Computed values

- Sc6FeZn5 in No. 12: r²SCAN lattice constant a 8.110 Å, lattice constant b 13.86 Å, lattice constant c 4.636 Å
- Pd6Zn2Bi in No. 12: r²SCAN interband ε2 (3 eV) 10, interband ε2 (5 eV) 6.9
- Bi2O2(TeO3) in Aem2, Sb on Te's site: HSE transition level above valence band (+1/-1) 1.16 eV, transition level below conduction band (+1/-1) 1.98 eV
- amorphous La10.6Ge9.2Ti9.2Ta5.1O65.8: r2SCAN+rVV10 (remark: a learned potential made the glass) mean Born charge (Ge) 3.61 e, mean Born charge (La) 4.37 e, mean Born charge (O) -2.31 e, mean Born charge (Ta) 5.62 e, mean Born charge (Ti) 4.63 e